- TaSeS (R3m): r²SCAN+rVV10 visible light transmission (VLT) through a 10 nm film 57 %, hyperbolic spectral bandwidth Δ(ħω) 0.44 eV, average imaginary part of the interband relative permittivity (800–2500 nm) 1.6
- Ca6AuSb2 (P-62m): r²SCAN+rVV10 visible light transmission (VLT) through a 10 nm film 54 %, hyperbolic spectral bandwidth Δ(ħω) 0.23 eV, average imaginary part of the interband relative permittivity (800–2500 nm) 19